DFT results

* KVO2(SeO4)·3H2O [P21]: r2SCAN meta-GGA computed minimum vertical gap between the valence and conduction bands 3.25 eV
* Ag2HfB2O6 [C2/m]: HSE06 hybrid DFT computed minimum vertical gap between the valence and conduction bands 3.17 eV, computed band gap with SOC 2.94 eV, computed lowest direct energy gap with spin–orbit effects 3.16 eV
* K2HoWO8P [Ibca]: HSE06 hybrid DFT (remark: 4f levels left out) computed minimum vertical gap between the valence and conduction bands 6.20 eV, computed band gap with SOC 6.16 eV
* La2Ag2Ti3O10 [I4/mmm]: HSE06 hybrid DFT computed minimum vertical gap between the valence and conduction bands 3.73 eV, computed band gap with SOC 3.32 eV